Simulation summary

Compound; Symmetry; Theory; Result
Yb₂Ti₂O₇; No. 227; SCAN; unit cell volume (88 atoms) 997.9 Å³
GaAlS3; Cm; GGA-PBEsol; "unit-cell volume 376.2 Å³; number of atoms in the cell 20; volume per atom 18.81 Å³"